WCe6O12 (R-3) was studied in r²SCAN+U, where its density of states at the Fermi level equals 0.96 per eV per atom, its unrenormalized Sommerfeld coefficient γ0 equals 43.1 mJ/(mol K²), its mass per unit volume equals 6.98 g/cm³ and its DOS at the Fermi level (SOC included) equals 0.97 per eV per atom.